Computed values

* Ir2ZnGa (P4/mmm): r2SCAN+SOC cell volume 54.55 Å³, number of atoms in the cell 4
* CsKTiF6 (P312): MS-PBEl volume of the unit cell 212.0 Å³, number of atoms in the cell 9